Computed values

Ca7BeNb8F48 (P1); HSE06; cell volume (Z = 1) 1210 Å³
H2Xe (I4/mmm); r2SCAN+rVV10; cell volume (Z = 2) 184.9 Å³